At the DFT (r2SCAN) level, Pb2HgO2F2 [C2/m] shows a CBM effective mass of 0.71 m_0.
According to DFT (r2SCAN), AlSc₂Ga₂N₅ [R3m] (pressure: 3 GPa) has a static k value of 43.
According to DFT (r2SCAN), BaCaIrAgN [Imma] (+1% biaxial strain in the (001) plane, other dimensions held) has a N(E) within ~0.2 eV of EF of 0.408 states/eV per atom, a ΔE vs. the undeformed cell of 3.286 meV/atom and a mean in-plane stress σ∥ (positive = tensile) of 2.282 GPa.
According to DFT (r2SCAN), Cr₃Ag₂SbS₈ [R3̄m] (at T = 600 K) has an upper cut-off frequency enclosing 50% of the integrated spectral thermal conductivity κ(ω) for 100 nm grains of 55 cm⁻¹ and an upper cut-off frequency enclosing 90% of the integrated spectral thermal conductivity κ(ω) for 100 nm grains of 202 cm⁻¹.